{"formula": "CuBeGaSe3", "sg": "No. 8", "xc": "DFT-HSE06", "cell volume (Z = 2) [Å³]": 244.1}
{"formula": "LuCu2GaS4", "sg": "No. 82", "xc": "DFT-r2SCAN", "unit cell volume [Å³]": 326.1, "number of formula units Z": 2}
{"formula": "LuPdZnAl", "sg": "No. 216", "xc": "DFT-PBE", "unit-cell volume (Z = 4) [Å³]": 280.3}
{"formula": "AgAu2In", "sg": "No. 216", "xc": "DFT-PBEsol", "unit cell volume [Å³]": 286.1, "number of formula units Z": 4, "volume per atom [Å³]": 17.88}
{"formula": "YHfInAl", "sg": "No. 99", "xc": "MS-B86bl", "unit-cell volume [Å³]": 88.33, "number of formula units Z": 1}
{"formula": "RbSmS4", "sg": "P4/nbm", "xc": "r2SCAN+rVV10", "conventional cell volume (12 atoms) [Å³]": 295.8}
{"formula": "osmium oxytetrafluoride (OsOF4)", "sg": "No. 19", "xc": "r2SCAN+rVV10", "unit cell volume (Z = 8) [Å³]": 636.5}
{"formula": "ZnGe12Si16P3", "sg": "P1", "xc": "DFT-r2SCAN", "unit cell volume [Å³]": 668.2, "number of formula units Z": 1, "volume per atom [Å³]": 20.88}
{"formula": "Y3InN4", "sg": "No. 166", "xc": "DFT-PBE", "unit cell volume (hexagonal axes) [Å³]": 343.0, "number of atoms in the cell": 24}
{"formula": "Cd3Zn3Se5Te", "sg": "No. 156", "xc": "Stillinger-Weber (force field)", "unit cell volume (12 atoms) [Å³]": 312.3, "volume per atom [Å³]": 26.02}
{"formula": "GaVI2Br", "sg": "No. 63", "xc": "r2SCAN+rVV10", "conventional cell volume [Å³]": 597.2, "number of formula units Z": 4, "volume per atom [Å³]": 29.86}
{"formula": "CaAl2O(BO3)2", "sg": "R32", "xc": "DFT-r2SCAN", "volume of the conventional unit cell (hexagonal axes) [Å³]": 470.5, "number of formula units Z": 3, "volume per atom [Å³]": 13.07}